Simulation summary

At the PET-MAD-S 1.6 (machine-learned potential) level, CSi3 (space group P-6m2, no. 187) shows a unit-cell volume of 116.9 Å³ and a number of atoms in the cell of 8.
According to rVV10, Pb (space group Fm-3m) has a cell volume V (4 atoms) of 130.2 Å³.
At the HSE06 level, Si3Ge7 (space group R3m) shows a conventional cell volume (hexagonal axes) of 660.5 Å³ and a number of atoms in the cell of 30.
At the PBEsol level, Ge6SSe2Te3 (space group C2/m, no. 12) shows a volume of the conventional unit cell of 554.6 Å³, a number of atoms in the cell of 24 and a volume per atom of 23.11 Å³.
According to r2SCAN0, Ca7Mg16GeF48 (space group P1) has a unit cell volume (72 atoms) of 928.8 Å³.
At the r2SCAN level, CdHgS2 (space group P-4m2, no. 115) shows a conventional cell volume of 103.2 Å³ and a number of atoms in the cell of 4.
At the optB86b-vdW level, GeSe2 (space group P-3m1) shows a volume of the unit cell of 68.88 Å³ and a number of formula units Z of 1.
According to r2SCAN+U, Cr4Ge2O9 (space group R32, no. 155) has a cell volume V (hexagonal axes) of 519.8 Å³ and a number of formula units Z of 3.
According to PBEsol, In3BAs2Sb2 (space group Cm, no. 8) has a unit cell volume (Z = 2) of 426.8 Å³.
At the LAK level, ZrPd5Ag2 (space group I4/mmm, no. 139) shows a unit cell volume (16 atoms) of 279.5 Å³.
At the r2SCAN level, NbAgIn2 (space group P4/mmm) shows a unit-cell volume of 77.40 Å³ and a number of formula units Z of 1.
At the WC level, HfS2 (space group Fd-3m) shows a conventional cell volume (Z = 16) of 1069 Å³.